Formula & Symmetry & Theory & Remark & Result \\
\hline
rhombohedral InSc2Se & R-3m & r2SCAN & - & conventional cell volume (hexagonal axes, 12 atoms) 269.8 Å³ \\
Fe2PtPd & Pmmm & SevenNet-l3i5 (machine-learned potential) & doubtful: it relaxed to a cell whose proportions differ from the given one's by over 8% & conventional cell volume (Z = 1) 56.96 Å³ \\
orthorhombic SnLa31O32Se8S16 & Pmm2 & r2SCAN & - & conventional cell volume (176 atoms) 3608 Å³ \\
cubic AlFe2Mn & Fm-3m & LAK & not the ground state & conventional cell volume (Z = 4) 217.0 Å³; volume per atom 13.56 Å³ \\
orthorhombic Ni2SrSi & Pmmn & HSE06 & - & conventional cell volume 146.0 Å³; number of atoms in the cell 8 \\
K3B6O10Cl & R3m & r²SCAN+D3 & - & conventional cell volume (hexagonal axes, 60 atoms) 768.0 Å³; volume per atom 12.80 Å³ \\
monoclinic GaBr2I & C2/m & r²SCAN+D3(BJ) & - & conventional cell volume 604.6 Å³; number of atoms in the cell 16; volume per atom 37.79 Å³ \\
orthorhombic Rh5Ge2Si & Pbam & r²SCAN+D3(BJ) & - & conventional cell volume 217.0 Å³; number of formula units Z 2 \\